Simulation summary

formula	space group	theory	electron effective mass m* [m_e]
LuFePoO6	P-31c	r²SCAN+U	0.70
Na₃Ti₂VTe₆	C2/m, monoclinic	r²SCAN+rVV10	1.80